Calculated properties

Cu2In2TeS3 [C2] / r2SCAN (remark: signs depend on the cell's orientation) / piezo constant e34: -0.09 C m⁻² / piezo constant e36: -0.06 C m⁻²
As2Se2S [R-3m, #166], n-type carriers / r2SCAN + spin-orbit coupling (remark: The undoped crystal's own electrons and holes change the coefficient by 10 μV/K or more up to 10¹⁸ per cm³ at 600 K and up to 10¹⁹ at 900 K, and the second set's often at heavier doping and lower temperature too. Those values hang on the gap, and on giving electrons and holes the same relaxation time. r2SCAN usually makes a gap too narrow. HSE06 gives these bands a gap of 0.80 eV) / 300 K Seebeck coefficient when doped to 1e+18 carriers per cubic centimeter: -315 uV/K / 300 K Seebeck coefficient when doped to 1e+19 carriers per cubic centimeter: -168 uV/K / 300 K Seebeck coefficient when doped to 1e+20 carriers per cubic centimeter: -96 uV/K / 300 K Seebeck coefficient when doped to 1e+21 carriers per cubic centimeter: -35 uV/K
IrI2Br2 [P-1, #2] / r2SCAN+rVV10 / V/N: 32.1 A^3/atom
Mg3TiNi2 [Fd-3m] / r2SCAN / phonon cutoff energy: 40 meV
BiSeCl [Pnma, #62], (101) facet / r2SCAN / surface energy per unit area: 0.12 J/m²
amorphous GeO (atomic ratio Ge:O = 33.3:66.7), Rh incorporated on the Ge site (Rh_Ge), mean over sites / r2SCAN (remark: the same calculation in HSE06 failed its lab check; a learned potential made the glass) / donor level (+/0) above Ev: 0.99 eV / acceptor level (0/-) above Ev: 2.66 eV / double acceptor level (-/2-) above Ev: 4.17 eV
Rb2SiH2F4 [C2/m, #12] / HSE06 / calculated smallest valence-to-conduction band separation at the same k-point: 8.04 eV / calculated Eg^SOC: 7.97 eV
Sc4Pt3Ga [R-3m, #166] / r2SCAN / spectral width of the hyperbolic regime: 0.00 eV / interband ε2 averaged over 800–2500 nm: 32
ordered Mg0.5Zn0.5Se [Pmn21, #31] / r2SCAN+rVV10 and r2SCAN / square of the largest thickness-shear coupling factor k: 1.2 % / maximum e31,f: 0.17 C m⁻² / energy harvesting figure of merit in the optimum orientation: 0.4 GPa
SrNiIrAs2 [I-4m2, #119] / r2SCAN / bare conduction-electron plasma energy Ep: 4.29 eV / lowest of the three principal unscreened plasma energies: 4.23 eV / lowest plasmon frequency: 15.85 eV / −ε′/ε″ (633 nm): 0.12 / solar absorptance αs (opaque): 47 % / visible transmittance T_vis at a film thickness of 10 nm: 44 %
HfTiCSb [P-3m1] / r2SCAN / N(EF) including spin-orbit coupling: 0.59 per eV per atom
SrAgScTe2Se [Cmcm, #63] / HSE06 / calculated smallest valence-to-conduction band separation at the same k-point: 1.55 eV / calculated Eg^SOC: 1.07 eV / calculated min. direct gap (incl. SOC): 1.36 eV
C22H18N4O4 [P-1] / r2SCAN+rVV10 / mean Bader basin volume V_Bader of C: 9.5 Å³ / mean Bader basin volume V_Bader of H: 4.9 Å³ / mean Bader basin volume V_Bader of O: 17.5 Å³ / mean Bader basin volume V_Bader of N: 14.1 Å³
MgCd2Se3 [Cmc21, #36], -2% biaxial strain in the (001) plane / PBEsol / lowest optical-branch frequency at the BZ center (negative for an imaginary mode): 34.18 cm^-1
C17H13BrN4O2 [P-1, #2] / r2SCAN+rVV10 shifted to the HSE06 gap / long-wavelength limit of the optical refractive index n∞: 1.89 / high-frequency dielectric constant: 3.56 / real refractive index (589 nm): 1.99 / Δn(λ → ∞): 0.551 / 589 nm birefringence: 0.715 / Abbe coefficient: 9.9
Mg30CoVO32 [P4/mmm, #123] / r2SCAN+U / calculated Eg: 1.29 eV